Computed values

According to HSEsol, Cu1 Sc1 Se3 Sr1 (Cmcm) has a total magnetic moment per atom of 0.00 μB per atom.
According to PBEsol, Ca1 Po3 Y2 (P3̄m1) has a mass density of 7.44 g/cm³ and a density of states at the Fermi energy of 0.46 per eV per atom.
According to BLYP, zinc-blende ZnS has a computed band gap of 1.75 eV. In experiments on ZnS (F-43m), the band gap is 3.54 eV (zincblende, 300 K, direct).
According to r²SCAN+rVV10, Cl2 I2 Th1 (C2/m) has a total magnetic moment per atom of 0.00 μB per atom.
According to r²SCAN, Li1 Pt1 (P6̄m2) has a mass density of 12.34 g/cm³, a cohesive energy of the solid of 4.27 eV/atom and a density of states at the Fermi energy of 0.283 per eV per atom.
According to PBE, As1 La2 Te1 (R3̄m) has a mass density of 6.26 g/cm³, a cohesive energy of the solid of 5.10 eV/atom and a density of states at the Fermi energy of 0.48 per eV per atom.
At the HSE06 level, K2 Rb1 Se3 (Amm2) shows a computed band gap of 1.78 eV.
According to r²SCAN, O3 Os1 Rb1 (P6₃/mmc) has a maximum magnetic moment on an individual atom of 0.89 μ_B, a μ0M of 0.00 T and an energetic preference for ferromagnetism over the lowest-lying alternative ordering of -120 meV per magnetic atom.
At the r²SCAN+U level, Cu1 Ni1 O5 S1 (C2/m) shows a computed minimum direct band gap of 1.43 eV.
According to linear response in r²SCAN, LaAg2Si2 (I4/mmm) has a λ of 0.24.
At the r²SCAN level, FeRh8 (P-3m1) (remark: the magnetic order is undecided) shows a maximum magnetic moment on an individual atom of 3.17 μ_B, a μ0M of 0.32 T, a magnitude of the spin polarization at the Fermi level of 9 % and an energetic preference for ferromagnetism over the lowest-lying alternative ordering of 0.0 meV per magnetic atom.
According to r²SCAN+rVV10, Ca1 Cs2 I6 Ra1 (P2₁/c) has a total magnetic moment per atom of 0.00 μB per atom.
At the PBEsol with the coupling to phonons level, AuSb2 (Pa-3) shows a Sommerfeld constant γ of 3.77 mJ/(mol K²).
At the r²SCAN level, BaCO3 (P6322) shows a total magnetic moment per atom of 0.00 μB per atom.
According to HSE06, O6 Rh1 Sr2 Ta1 (I4/m) has a computed minimum direct band gap of 3.08 eV.
At the PBEsol level, NbCu (P63/mmc) (remark: doubtful) shows an electronic DOS in a window of about ±0.2 eV centered on the Fermi energy of 0.608 states/eV per atom and a ⟨vF⟩ of 2.693 10⁵ m/s.